First-principles data

HSE06+SOC predicts that electrons in beta-SnSe in Cmcm has an absolute Seebeck coefficient S(T = 300 K) at doping level N = 1e+18 cm⁻³ of -378 μV K⁻¹, an absolute Seebeck coefficient S(T = 300 K) at doping level N = 1e+19 cm⁻³ of -188 μV K⁻¹ and an absolute Seebeck coefficient S(T = 300 K) at doping level N = 1e+20 cm⁻³ of -57 μV K⁻¹.
In the lab, CdS (P63mc) shows a surface ionisation energy of 7.21 eV. r2SCAN+D4 predicts that the (0001) surface of CdS in P63/mmc has a valence band maximum below the vacuum level of 5.94 eV.
HISS+SOC predicts that intermetallic Sc₃Zr in P6̄m2 has a calculated band gap of 0.00 eV.
DFT-r2SCAN predicts that Rh3IrPt4 in C2/m has an average Bader volume per Rh atom of 13.6 Å^3, an average Bader volume per Ir atom of 15.0 Å^3 and an average Bader volume per Pt atom of 15.2 Å^3.
HSE06+SOC gives wurtzite CdTe in P63mc an intrinsic Seebeck coefficient along the a axis at 900 K of -514 μV K⁻¹ and a thermopower S (undoped, c direction, 900 K) of -562 μV K⁻¹.
DFT-r2SCAN predicts that intermetallic Sr₂Pt₄AgSn₃ in P4̄m2 has a Sr-4d N(E_F) per eV per Sr atom of 0.37, a Pt-5d N(E_F) per eV per Pt atom of 0.31, an Ag-4d N(E_F) per eV per Ag atom of 0.063, a Sn-5s N(E_F) per eV per Sn atom of 0.057 and a Sn-5p N(E_F) per eV per Sn atom of 0.54.
r2SCAN and HSE06 gives Ag₃ZnF₆ (silver zinc fluoride) in P2₁/c a position of the strongest infrared absorption band of 398 cm-1, an infrared intensity I_IR of the strongest IR-active phonon of 359 km/mol, a ΣI_IR of 2118 km/mol and a highest polar longitudinal optical phonon frequency of 476 cm-1.
DFT-r2SCAN gives the (110) facet of LaRu₂RhB₂ (lanthanum ruthenium rhodium boride) in Cmmm (outermost layer LaRu, subsurface B and, on the other side, outermost layer B, subsurface RuRh) an average surface energy of 2.18 J/m2 and a tensile surface stress averaged over both faces and all in-plane directions of 0.8 N/m.
DFT-r2SCAN gives La₂Pd₃Ge₂ (lanthanum palladium germanide) in C2/m a free-carrier plasma energy without interband screening of 3.56 eV, a lowest principal unscreened plasma frequency of 2.34 eV, an energy of the lowest-lying plasmon of 12.93 eV, a fraction of incident sunlight absorbed by an opaque specimen of 46 %, a visible light transmittance of a 10 nm film of 28 % and a width of the energy range where the principal components of Re ε differ in sign of 0.00 eV.
DFT-r2SCAN gives intermetallic CaPt₂Zn₃ in P6/mmm a bulk modulus B of 114 GPa.
r2SCAN-L gives Ti₂HfMoC₄ (titanium hafnium molybdenum carbide) in P2/m (lattice parameters set to Ti₂WMoC₄ values) an average DOS within approximately ±0.2 eV of the Fermi level of 0.355 states/eV per atom.
DFT-r2SCAN predicts that the (100) facet of Mg₆MnS₈ (magnesium manganese sulfide) in Fm3̄m (outermost layer Mg₂MnS₄, subsurface S, from the bulk band edges) has a valence band maximum below the vacuum level of 5.93 eV.
DFT-r2SCAN predicts that Sr₃CaRu₂O₉ (strontium calcium ruthenium oxide) in P2₁/c has a hole effective mass along b of 3.7 m₀, a c-axis hole effective mass of 3.8 m₀ and a hole effective mass along a of 17 m₀.
r2SCAN+U predicts that h-dysprosium manganite has an effective valence band density of states (300 K) of 3.4e+20 cm⁻³, a separation of the two highest valence bands in the VBM spin channel of 0.00 eV and an energy separation between the spin-up and spin-down valence-band maxima of 0.45 eV.
DFT-r2SCAN predicts that intermetallic Ru₃Rh₃Pt in P6₃/m has a cell volume per atom of 13.9 Å3/atom.
DFT-r2SCAN predicts that intermetallic CrRh₁₂Zn₃ in P4/mmm has a Cr-3d N(E_F) per eV per Cr atom of 0.91, a Rh-4d N(E_F) per eV per Rh atom of 1.11 and a Zn-3d N(E_F) per eV per Zn atom of 0.026.